r²SCAN gives Y₈Mg (space group Fmmm, no. 69) a (ρλ)_max (worst transport axis) of 43.7 ×10⁻¹⁶ Ω m² and a charge-current spin polarization P_j of 19 %. r²SCAN gives Ca₂Mg₃Au₉ (space group C222, no. 21) a volume-normalized absorption cross section of a small nanosphere in water (400–700 nm) of 23 μm²/μm³ and a volume-normalized absorption cross section of a small nanosphere in water (700–1350 nm) of 4.3 μm²/μm³. HSE06+D3 gives Tl₂PbTe₂ (space group R3̄m, no. 166) a V/N of 33 A^3/atom. Boltzmann equation in r2SCAN+rVV10 predicts that BiInS₄ (space group P2/m, no. 10) (remark: without scattering by electrons) has a κ_ph anisotropy ratio (max/min, 300 K, r2SCAN-BTE) of 5.74, a lattice contribution to the thermal conductivity along the least conducting axis at 300 K, calculated by solving the BTE with the r²SCAN functional of 0.94 W/(m·K) and a κ_l,avg (300 K, phonon BTE, r2SCAN) of 3.61 W/(m·K). r²SCAN predicts that Ca₂Pt₃Si₅ (space group Ibam, no. 72) has an unscreened plasma energy of the conduction electrons of 3.45 eV, a smallest principal value of unscreened ħω_p of 3.02 eV, a lowest volume plasmon energy E_p of 17.45 eV, a negative of the ratio of the real to the imaginary part of the permittivity at 633 nm of 0.15, a solar absorptance at zero transmittance of 44 % and a fraction of daylight transmitted by a 10-nm-thick film of 36 %. r²SCAN gives La₄Pt₂Au (space group I4₁/amd, no. 141) a total DOS at the Fermi energy calculated with SOC of 1.00 per eV per atom. r²SCAN predicts that La₂Ir₃AgAs₄ (space group P4̄m2, no. 115) has a (ρλ)_max (worst transport axis) of 35.6 ×10⁻¹⁶ Ω m². r2SCAN+rVV10 gives TlSb(CO₃)₂ (space group C2/c, no. 15) a NN C–O separation of 1.23 angstrom, a NN Sb–O separation of 2.12 angstrom and a NN Tl–O separation of 2.76 angstrom. r²SCAN gives Eu2MgReO6 (space group P21/c) a heat of formation of -2.8 eV/atom. r²SCAN predicts that Ga₇BN₈ (space group Cm, no. 8) has an energy spacing of the two uppermost valence bands of 0.01 eV. r²SCAN gives CsDy(SO₄)₂ (space group P3̄, no. 147) a heat of formation of -2.3 eV/atom. r²SCAN gives UCo₆Ge₆ (space group P6/mmm, no. 191) a Ge 4s electron count per atom (filled states) of 1.4, an occupied Ge 4s band center relative to the Fermi level of -9.22 eV, a Ge 4p electron count per atom (filled states) of 2.7 and an occupied Ge 4p band center relative to the Fermi level of -4.16 eV. When unstrained SrAl4O7 (C2/c) is measured, the refractive index is 1.64 (at 589 nm, greatest principal value). GGA-PBEsol predicts that SrAl₄O₇ (space group C2/c, no. 15) (-2% uniaxial strain along [010]) has a lowest zone-center optical phonon frequency (negative if imaginary) of 94.78 cm⁻¹, an average electronic part of the relative permittivity of 2.847 and a direction-averaged n(0) of 1.687. r2SCAN+rVV10 gives amorphous Si₀.₈₉Al₀.₁₁O₀.₂N₁.₁₆ (remark: a learned potential made the glass) a 300 K min. thermal conductivity (Cahill-Pohl) of 1.6 W/(m·K), a κ_min (Cahill-Pohl, high-T limit) of 2.3 W/(m·K), a longitudinal speed of sound of 9.61 km s⁻¹ and a shear wave speed of 5.52 km s⁻¹. r²SCAN predicts that In₆TeO₁₂ (space group R3̄, no. 148) (at 600 K) has a κ_L along a in a single 100 nm grain of 1.8 W/(m·K), an intragranular κ_lat along the b axis (grain size 100 nm) of 1.8 W/(m·K) and a lattice contribution to the thermal conductivity along c within one grain of size 100 nm of 2.4 W/(m·K). r2SCAN + SOC gives electron carriers in Ba₅Au₂O₈ (space group I4/mmm, no. 139) a 900 K Seebeck coefficient when doped to 1e+18 carriers per cubic centimeter of -589 μV K⁻¹, a 900 K Seebeck coefficient when doped to 1e+19 carriers per cubic centimeter of -392 μV K⁻¹, a 900 K Seebeck coefficient when doped to 1e+20 carriers per cubic centimeter of -204 μV K⁻¹ and a 900 K Seebeck coefficient when doped to 1e+21 carriers per cubic centimeter of -58 μV K⁻¹.